Simulation summary

- ordered LaTa0.5Nb0.5O4 (C2): DFT (PBEsol) volume of the conventional unit cell (24 atoms) 323.9 Å³, volume per atom 13.50 Å³
- Mn3P2 (P-4m2): DFT (r2SCAN) volume of the conventional unit cell 75.05 Å³, number of atoms in the cell 5, volume per atom 15.01 Å³
- HfN (P-6m2): DFT (PBE) volume of the conventional unit cell (Z = 1) 23.92 Å³
- LaNi3PdGa (P2/m): DFT (r2SCAN) volume of the conventional unit cell (6 atoms) 92.88 Å³
- Cs3TiS3 (P21/c): r2SCAN+rVV10 volume of the conventional unit cell (Z = 4) 949.8 Å³
- ullmannite-type IrSbSe: DFT (r2SCAN) volume of the conventional unit cell (12 atoms) 241.8 Å³, volume per atom 20.15 Å³
- Sr2FeNbO6 (P21/c): DFT (r2SCAN) (remark: not the ground state) volume of the conventional unit cell 250.2 Å³, number of atoms in the cell 20, volume per atom 12.51 Å³
- Sn3GeMo4O16 (Pm): DFT (r2SCAN) volume of the conventional unit cell 421.4 Å³, number of formula units Z 1
- Pb2Cd2SeS3 (I4/mmm): DFT-LDA volume of the conventional unit cell 362.5 Å³, number of formula units Z 2, volume per atom 22.65 Å³
- Y2GeMoO8 (I-4): DFT (PBEsol) volume of the conventional unit cell (Z = 2) 282.1 Å³
- SrAg2SnS3Se (P2): DFT (PBEsol) volume of the conventional unit cell (Z = 2) 380.5 Å³
- Ta3TiC4 (Pmmm): r2SCAN+SOC volume of the conventional unit cell (Z = 1) 86.98 Å³
- Hf4Zr3GeO16 (P-42m): hybrid DFT (HSE06) volume of the conventional unit cell (Z = 1) 261.8 Å³, volume per atom 10.91 Å³
- CuInO2 (P4mm): SevenNet-0 (machine-learned potential) volume of the conventional unit cell (Z = 1) 55.29 Å³
- chalcopyrite CdSnP2: HSE06+D3 volume of the conventional unit cell (Z = 4) 391.7 Å³
- ZnTi3Nb2O12 (Cmmm): DFT (r2SCAN) volume of the conventional unit cell (36 atoms) 392.4 Å³
- TaPt2S3Te2Se (Cm): rVV10 volume of the conventional unit cell (18 atoms) 409.7 Å³
- LiYTe2 (R-3m): PET-OMat-S (machine-learned potential) volume of the conventional unit cell (hexagonal axes, 12 atoms) 346.0 Å³, volume per atom 28.84 Å³
- La3Pt4In4 (Immm): DFT (PBE) volume of the conventional unit cell 522.9 Å³, number of formula units Z 2
- MgCd3S2Se2 (Fmm2): DFT-LDA volume of the conventional unit cell 814.7 Å³, number of formula units Z 4
- GeSi5 (P2/c): GFN1-xTB (tight binding) volume of the conventional unit cell 268.7 Å³, number of formula units Z 2
- Hf3In2Ga3 (P-6m2): PET-OMat-S (machine-learned potential) volume of the conventional unit cell 166.2 Å³, number of atoms in the cell 8
- Ta3ReTc2 (P-3m1): DFT (r2SCAN) volume of the conventional unit cell (Z = 1) 96.18 Å³, volume per atom 16.03 Å³
- Hf2Sn3S10 (C2/m): rev-vdW-DF2 volume of the conventional unit cell (Z = 2) 685.3 Å³
- In2AlGaAs3Sb (Pm): DFT (r2SCAN) volume of the conventional unit cell 216.4 Å³, number of formula units Z 1, volume per atom 27.05 Å³
- NbSTe (P-6m2): r2SCAN+rVV10 volume of the conventional unit cell 138.3 Å³, number of formula units Z 2
- Sn4CdS5 (I-4m2): DFT (PBEsol) volume of the conventional unit cell (20 atoms) 600.1 Å³
- SnSiO4 (P2): MACE-MPA-0 (machine-learned potential) volume of the conventional unit cell 266.4 Å³, number of formula units Z 3
- PuIn2Bi (P4/mmm): r2SCAN+rVV10 volume of the conventional unit cell 104.9 Å³, number of atoms in the cell 4
- SrAg2Ge2 (I4/mmm): PET-OMAD-S (machine-learned potential) volume of the conventional unit cell 208.2 Å³, number of formula units Z 2
- BaCaMgAs2 (Cmc21): r2SCAN+rVV10 volume of the conventional unit cell (20 atoms) 559.0 Å³
- hexagonal NiSe: TPSS volume of the conventional unit cell 60.98 Å³, number of atoms in the cell 4, volume per atom 15.24 Å³